Simulation summary

1. Ti4GeSi3 (space group R3): vdW-DF-C09 unit cell volume (hexagonal axes) 367.8 Å³, number of atoms in the cell 24, volume per atom 15.33 Å³
2. La$_{6}$Sb$_{5}$P (space group No. 12): r2SCAN+rVV10 unit cell volume 805.9 Å³, number of formula units Z 2
3. In2SeI4 (space group I4/mmm): LDA cell volume (Z = 2) 503.8 Å³
4. titanium hafnium niobium silicide Ti$_{3}$Hf$_{2}$Nb$_{3}$Si$_{8}$ (space group No. 25): PET-OMat-S (machine-learned potential) volume of the unit cell 258.4 Å³, number of atoms in the cell 16
5. Ca2Al2SiGeO8F2 (space group C2): r2SCAN conventional cell volume 354.6 Å³, number of formula units Z 2
6. SnGeTe$_{2}$ (space group No. 31): rev-vdW-DF2 cell volume V 240.0 Å³, number of formula units Z 2
7. magnesium gallium aluminum oxide MgGaAlO$_{4}$ (space group No. 91): r2SCAN unit cell volume 269.9 Å³, number of formula units Z 4
8. ordered AgIn$_{0.5}$Al$_{0.5}$O$_{2}$ (space group No. 164): HSE06 volume of the conventional unit cell (8 atoms) 103.0 Å³, volume per atom 12.87 Å³
9. trigonal GeSb$_{4}$Te$_{7}$: PBE+D2 unit cell volume (Z = 1) 372.3 Å³
10. PrCd3 (space group Fm-3m): r2SCAN unit cell volume 386.7 Å³, number of formula units Z 4
11. manganese iron oxide Mn$_{17}$Fe$_{13}$O$_{40}$ (space group No. 2): r2SCAN+U unit cell volume (Z = 1) 779.1 Å³
12. calcium titanium tin oxide Ca$_{2}$TiSnO$_{6}$ (space group No. 25): MACE-MPA-0 (machine-learned potential) unit cell volume 130.8 Å³, number of atoms in the cell 10, volume per atom 13.08 Å³
13. yttrium iron sulfide Y$_{2}$FeS$_{5}$ (space group No. 4): r2SCAN+rVV10 unit cell volume 1519 Å³, number of formula units Z 10
14. hafnium titanium molybdenum nitride HfTi$_{4}$MoN$_{6}$ (space group No. 12): PET-OMat-S (machine-learned potential) unit cell volume 242.6 Å³, number of atoms in the cell 24, volume per atom 10.11 Å³
15. manganese gold telluride Mn$_{2}$Au$_{2}$Te (space group No. 11): r2SCAN+rVV10 volume of the unit cell (Z = 8) 780.0 Å³
16. lead tin zirconium oxide PbSnZr$_{2}$O$_{6}$ (space group No. 123): SevenNet-l3i5 (machine-learned potential) volume of the unit cell 148.5 Å³, number of formula units Z 1
17. La$_{2}$Si$_{2}$O$_{7}$ (space group No. 227): MACE-MPA-0 (machine-learned potential) unit cell volume (Z = 8) 1010 Å³
18. LiCrGe$_{2}$O$_{6}$ (space group No. 14): vdW-DF3-opt2 conventional cell volume 435.2 Å³, number of formula units Z 4
19. Nb$_{2}$W$_{2}$S$_{7}$Se (space group No. 6): GFN1-xTB (tight binding) (remark: doubtful: this method may have relaxed the cell to another structure than the given one) cell volume 201.3 Å³, number of formula units Z 1
20. Sr$_{2}$H$_{2}$BrCl (space group No. 99): PBE conventional cell volume 127.6 Å³, number of atoms in the cell 6, volume per atom 21.26 Å³
21. Zn$_{3}$STe$_{2}$ (space group No. 119): LDA volume of the unit cell 290.9 Å³, number of atoms in the cell 12, volume per atom 24.24 Å³
22. gold tin antimonide Au$_{4}$SnSb$_{3}$ (space group No. 44): r2SCAN unit cell volume (Z = 2) 377.8 Å³, volume per atom 23.61 Å³
23. Hf$_{6}$C$_{3}$N (space group No. 5): PBEsol unit cell volume 288.1 Å³, number of atoms in the cell 20, volume per atom 14.40 Å³
24. La2CuAl6Si4 (space group R-3m): PET-OMAD-S (machine-learned potential) unit cell volume (hexagonal axes, Z = 3) 772.5 Å³
25. pyrochlore Y$_{2}$Mo$_{2}$O$_{7}$: r2SCAN conventional cell volume (Z = 8) 1083 Å³
26. YLuHf$_{4}$C$_{3}$N$_{3}$ (space group No. 10): SevenNet-l3i5 (machine-learned potential) volume of the unit cell 155.6 Å³, number of atoms in the cell 12
27. Sr3Mg4Zn2N6 (space group P-3m1): r2SCAN cell volume V 210.3 Å³, number of formula units Z 1
28. Ni2SmCa2 (space group C2/m, monoclinic): PBEsol unit-cell volume 486.6 Å³, number of atoms in the cell 20, volume per atom 24.33 Å³
29. zinc blende AlP (space group No. 216): PBEsol+D3(BJ) unit-cell volume 160.4 Å³, number of atoms in the cell 8
30. In$_{2}$BAs$_{3}$ (space group No. 139): HSE06 cell volume V (Z = 2) 238.0 Å³
31. AsS$_{2}$ (space group No. 166): optB86b-vdW unit cell volume (hexagonal axes) 364.7 Å³, number of atoms in the cell 18
32. Al4Ir2O9 (space group P-3c1): HSE06 unit cell volume (Z = 2) 278.4 Å³